formula, symmetry, method, ε(0), expt.
zinc-blende AlP, F-43m, DFT-PBE, 10.4, "static permittivity = 9.8 (zincblende, 298 K)"
Cs2Ag2ZrTe4, "C222, #21", DFT (r2SCAN), 8.5, -
Na2HgO2, "I4/mmm, #139", hybrid DFT (HSE06), 6.7, -
rock-salt YbSe, Fm-3m, DFT-PBEsol, 12.0, -